Calculated properties

1. Mg₄Te₃Se (space group P4̄m2), holes: PBEsol on HSE06 bands+SOC multivalley density of states effective mass (300 K) 0.83 m_e, 300 K effective density of states of the band 1.9 ×10¹⁹ per cm³, model-predicted Seebeck coefficient α at a doping level of 1e18 cm⁻³ and T = 300 K 430 uV/K, modeled (S²σ)_max at 300 K 3.3 μW/(cm K²), ε∞ 4.80, static relative permittivity 7.3
2. tetragonal germania, mobile electrons: PBEsol on HSE06 bands multivalley density of states effective mass (300 K) 0.28 m_e, 300 K effective density of states of the band 0.36 ×10¹⁹ per cm³, model-predicted Seebeck coefficient α at a doping level of 1e18 cm⁻³ and T = 300 K -280 uV/K, modeled (S²σ)_max at 300 K 6.0 μW/(cm K²), ε∞ 3.90, static relative permittivity 14.0